Calculated properties

ZnHgS2 in No. 8 was studied in HSE06 + SOC, where its undoped carriers of each sign (900 K) equals 2.2e+15 per cm³.